DFT results

HSE06 predicts that BiLa3Se3 in C2/m has a lowest optical phonon at the zone centre (negative if imaginary) of 28.35 cm⁻¹. PBEsol gives Pd2La2PAsO2 in P4mm a lowest optical phonon at the zone centre (negative if imaginary) of 61.45 cm⁻¹. MACE-MPA-0 (machine-learned potential) predicts that TiSc4O8 in C2/m has a lowest optical phonon at the zone centre (negative if imaginary) of -201.4 cm⁻¹. PBEsol predicts that 3R-silver indium oxide (-1% uniaxial strain along [11-20]) has a lowest optical phonon at the zone centre (negative if imaginary) of 83.15 cm⁻¹. PBEsol gives La4Se3SCl4 in Pm a lowest optical phonon at the zone centre (negative if imaginary) of 60.33 cm⁻¹. SevenNet-l3i5 (machine-learned potential) predicts that Ga4Zn5Cd in R-3m has a lowest optical phonon at the zone centre (negative if imaginary) of 11.81 cm⁻¹. rVV10 gives As2SeTe2 in R-3m a lowest optical phonon at the zone centre (negative if imaginary) of 38.44 cm⁻¹. HSE06 predicts that L12 Ni3Ge in Pm-3m has a lowest optical phonon at the zone centre (negative if imaginary) of 157.6 cm⁻¹. HSE06 predicts that Ag4KCsRb2Se4 in C2/m has a lowest optical phonon at the zone centre (negative if imaginary) of 36.30 cm⁻¹. PET-OMAD-S (machine-learned potential) predicts that cadmium indium sulfide in I4/m has a lowest optical phonon at the zone centre (negative if imaginary) of -46.62 cm⁻¹. PET-OMAD-S (machine-learned potential) gives AlGa2B2P5 in R3m a lowest optical phonon at the zone centre (negative if imaginary) of 60.32 cm⁻¹. PBEsol predicts that Zn2SSe in P-4m2 (+1.6% biaxial strain in the (001) plane) has a lowest optical phonon at the zone centre (negative if imaginary) of 62.57 cm⁻¹, a mean electronic relative permittivity of 6.776, a long-wavelength refractive index (mean over directions) of 2.603 and a birefringence (extraordinary less ordinary index) of -0.034. PBEsol+D4 predicts that AgSbF4 in P4/mmm has a lowest optical phonon at the zone centre (negative if imaginary) of -148.6 cm⁻¹, a mean electronic relative permittivity of 3.719, a long-wavelength refractive index (mean over directions) of 1.928 and a birefringence (extraordinary less ordinary index) of -0.063. PBEsol predicts that Al3Cu3PtCo in P4mm has a lowest optical phonon at the zone centre (negative if imaginary) of 89.89 cm⁻¹. HSE06 predicts that Hf5Cu in P4/mmm has a lowest optical phonon at the zone centre (negative if imaginary) of 52.02 cm⁻¹. r2SCAN gives InZnZrHf in I4/mmm (at 5 GPa) a lowest optical phonon at the zone centre (negative if imaginary) of 70.35 cm⁻¹. BLYP predicts that AlYF6 in Fm-3m (+3% biaxial strain in the (001) plane, other dimensions held) has a lowest optical phonon at the zone centre (negative if imaginary) of 78.27 cm⁻¹, a mean electronic relative permittivity of 1.920, a long-wavelength refractive index (mean over directions) of 1.386 and a birefringence (extraordinary less ordinary index) of -0.005. BEEF-vdW predicts that PdYLiSi in F-43m has a lowest optical phonon at the zone centre (negative if imaginary) of 155.4 cm⁻¹. rVV10 predicts that MoMgSe4 in C2/c (+1.5% biaxial strain in the (010) plane) has a lowest optical phonon at the zone centre (negative if imaginary) of -38.56 cm⁻¹. MACE-MPA-0+D3(BJ) (machine-learned potential) predicts that H2HgNCl in Pmma (+1% uniaxial strain along [010], other dimensions held) has a lowest optical phonon at the zone centre (negative if imaginary) of 37.64 cm⁻¹. r2SCAN gives wurtzite InN in P63mc (-2.4% uniaxial strain along [11-20]) a lowest optical phonon at the zone centre (negative if imaginary) of 83.37 cm⁻¹. PBEsol predicts that PdAgH3 in P63/mmc has a lowest optical phonon at the zone centre (negative if imaginary) of -490.8 cm⁻¹. r2SCAN gives Ca4Au2SbP in P2/m (on the lattice of Ca4Au2AsP) a lowest optical phonon at the zone centre (negative if imaginary) of -45.11 cm⁻¹. PET-OMAD-S (machine-learned potential) predicts that Mg3Zn in P-6m2 has a lowest optical phonon at the zone centre (negative if imaginary) of 85.78 cm⁻¹.